With GGA-PBEsol, we obtain for antiperovskite CSnY3 a unit-cell volume (5 atoms) of 112.9 Å³.
With GGA-PBEsol, we obtain for trigonal CaO2Zn (P3m1) a unit-cell volume (4 atoms) of 57.55 Å³ and a volume per atom of 14.39 Å³.
With r2SCAN+rVV10, we obtain for KPaO3 (Pnma) a unit-cell volume (20 atoms) of 325.0 Å³.
Calculations on CsCl-type RhY with r²SCAN yield a unit-cell volume of 39.92 Å³, a number of formula units Z of 1 and a volume per atom of 19.96 Å³.
Calculations on trigonal SbSe2 (P-3m1) with rev-vdW-DF2 yield a unit-cell volume of 77.27 Å³ and a number of atoms in the cell of 3.
Calculations on trigonal Ag2CuPt3 (P-3m1) with HSEsol yield a unit-cell volume of 88.74 Å³ and a number of formula units Z of 1.
With HSE, we obtain for tetragonal AlY3Zn2 (P4/mmm) a unit-cell volume (Z = 1) of 139.1 Å³.
With LDA, we obtain for hexagonal GaTlY (P-62m) a unit-cell volume (9 atoms) of 199.6 Å³.